Computed values

A N atom occupying a S lattice site complexed with a W atom occupying a Mo lattice site (N(S)–W(Mo)) in 2H-molybdenum disulfide was studied in r²SCAN, where its binding energy of the complex (N(S)⁰ + W(Mo)⁰ -> (N(S)–W(Mo))⁰, > 0 is attractive) equals 0.08 eV and its binding energy of the complex (N(S)⁻ + W(Mo)⁰ -> (N(S)–W(Mo))⁻, > 0 is attractive) equals 0.07 eV.
Within PBE0, a F atom occupying an O lattice site complexed with a vacancy on the Hf sublattice (F(O)–V(Hf)) in monoclinic hafnium oxide (remark: the host may rearrange around F_O–v_Hf(-1); the host may rearrange around v_Hf(-2)) is found to have a binding energy of the complex (F(O)⁺ + V(Hf)²⁻ -> (F(O)–V(Hf))⁻, > 0 is attractive) of 1.39 eV.
Within PBE0, a Be atom occupying a Ga lattice site complexed with a N atom occupying an O lattice site (Be(Ga)–N(O)) in β-gallium oxide (remark: Be_Ga–N_O(+2) has rearranged away from the named sites; the host may rearrange around Be_Ga–N_O(+2)) is found to have a binding energy of the complex (Be(Ga)⁰ + N(O)²⁺ -> (Be(Ga)–N(O))²⁺, > 0 is attractive) of 1.66 eV.
The Au–vacancy pair (Au(Si)–V(Si)) in diamond cubic silicon was studied in HSE06, where its binding energy of the complex (EF at the VBM, > 0 is attractive) equals 2.75 eV, its binding energy of the complex (EF at midgap, > 0 is attractive) equals 3.75 eV and its binding energy of the complex (neutral pair from neutral constituents, > 0 is attractive) equals 3.18 eV.
Within HSE06, a P atom occupying a Si lattice site complexed with a vacancy on the Si sublattice (P(Si)–V(Si)) in 3C-silicon carbide (remark: P_Si–v_Si can rearrange into a lower defect; v_Si can rearrange into a lower defect) is found to have a binding energy of the complex (P(Si)⁺ + V(Si)⁻ -> (P(Si)–V(Si))⁰, > 0 is attractive) of 0.59 eV and a binding energy of the complex (P(Si)⁺ + V(Si)⁻ + e⁻ -> (P(Si)–V(Si))⁻, > 0 is attractive) of 0.90 eV.
Within HSE06, an Al atom occupying a Ge lattice site complexed with a Sb atom occupying a Ge lattice site (Al(Ge)–Sb(Ge)) in rutile germanium dioxide [P4₂/mnm] is found to have a binding energy of the complex (Al(Ge)⁻ + Sb(Ge)⁺ -> (Al(Ge)–Sb(Ge))⁰, > 0 is attractive) of 0.47 eV.
Within PBE0, a P atom occupying a Si lattice site complexed with an O interstitial (P(Si)–Oᵢ) in beta-silicon nitride (remark: the host may rearrange around P_Si–O_i(-3); the host may rearrange around O_i(-2)) is found to have a binding energy of the complex (P(Si)⁻ + Oᵢ²⁻ -> (P(Si)–Oᵢ)³⁻, > 0 is attractive) of 0.15 eV.
F on O's site next to N on O's site in InGaZnO4 [P2/m] (an ordered alloy) was studied in HSE06, where its binding energy of the complex (F(O)⁺ + N(O)⁰ -> (F(O)–N(O))⁺, > 0 is attractive) equals 0.04 eV and its binding energy of the complex (F(O)⁺ + N(O)⁻ -> (F(O)–N(O))⁰, > 0 is attractive) equals 0.62 eV.
B on Si's site next to interstitial F in alpha-quartz SiO2 [P3221] was studied in r²SCAN (remark: B_Si–F_i can rearrange into a lower defect; F_i can rearrange into a lower defect), where its binding energy of the complex (B(Si)⁻ + Fᵢ⁰ -> (B(Si)–Fᵢ)⁻, > 0 is attractive) equals 0.61 eV.
A Hf atom occupying a Zr lattice site complexed with a Sc atom occupying a Zr lattice site (Hf(Zr)–Sc(Zr)) in monoclinic zirconia was studied in HSE06, where its binding energy of the complex (Hf(Zr)⁰ + Sc(Zr)⁰ -> (Hf(Zr)–Sc(Zr))⁰, > 0 is attractive) equals 0.00 eV and its binding energy of the complex (Hf(Zr)⁰ + Sc(Zr)⁻ -> (Hf(Zr)–Sc(Zr))⁻, > 0 is attractive) equals 0.01 eV.
Within PBE0, a vacancy on the N sublattice complexed with a H interstitial (V(N)–Hᵢ) in sinoite (disilicon dinitride oxide) (remark: v_N–H_i(0) can rearrange into a lower defect; v_N–H_i can rearrange into a lower defect; v_N can rearrange into a lower defect) is found to have a binding energy of the complex (V(N)⁻ + Hᵢ⁺ -> (V(N)–Hᵢ)⁰, > 0 is attractive) of 2.86 eV.
A Ga atom occupying a Zn lattice site complexed with a vacancy on the Zn sublattice (Ga(Zn)–V(Zn)) in wurtzite zinc oxide [P6₃mc] was studied in HSE06, where its binding energy of the complex (EF at the VBM, > 0 is attractive) equals 0.09 eV, its binding energy of the complex (EF at midgap, > 0 is attractive) equals 1.06 eV, its binding energy of the complex (EF at the CBM, > 0 is attractive) equals 1.06 eV and its binding energy of the complex (neutral pair from neutral constituents, > 0 is attractive) equals 2.54 eV.
Ga on the As site complexed with a Mg atom occupying a Ga lattice site (Ga(As)–Mg(Ga)) in zinc blende gallium arsenide was studied in r²SCAN, where its binding energy of the complex (Ga(As)⁺ + Mg(Ga)⁻ -> (Ga(As)–Mg(Ga))⁰, > 0 is attractive) equals 0.55 eV, its binding energy of the complex (Ga(As)⁰ + Mg(Ga)⁻ -> (Ga(As)–Mg(Ga))⁻, > 0 is attractive) equals 0.41 eV and its binding energy of the complex (Ga(As)⁻ + Mg(Ga)⁻ -> (Ga(As)–Mg(Ga))²⁻, > 0 is attractive) equals -0.33 eV.
A C atom occupying an Al lattice site complexed with a Ca atom occupying an Al lattice site (C(Al)–Ca(Al)) in corundum (alumina) was studied in HSE06 (remark: the host may rearrange around C_Al–Ca_Al(+2)), where its binding energy of the complex (C(Al)⁺ + Ca(Al)⁺ -> (C(Al)–Ca(Al))²⁺, > 0 is attractive) equals 1.19 eV.
Within HSE06, a S atom occupying an As lattice site complexed with a Sn atom occupying an In lattice site (S(As)–Sn(In)) in CuAu-I ordered In₀.₅Ga₀.₅As (alloy in an ordered configuration) is found to have a binding energy of the complex (EF at the VBM, > 0 is attractive) of -0.57 eV, a binding energy of the complex (EF at midgap, > 0 is attractive) of -0.57 eV, a binding energy of the complex (EF at the CBM, > 0 is attractive) of -0.57 eV and a binding energy of the complex (neutral pair from neutral constituents, > 0 is attractive) of -0.57 eV.
In on Ga's site next to O on N's site in wurtzite GaN [P63mc] was studied in r²SCAN, where its binding energy of the complex (In(Ga)⁰ + O(N)⁺ -> (In(Ga)–O(N))⁺, > 0 is attractive) equals 0.14 eV.
A Ge atom occupying an Al lattice site complexed with a Sc atom occupying an Al lattice site (Ge(Al)–Sc(Al)) in 2H-aluminum nitride was studied in HSE06 (remark: some electrons of Ge_Al–Sc_Al(-2) may be the host's own), where its binding energy of the complex (EF at the CBM, > 0 is attractive) equals 0.34 eV.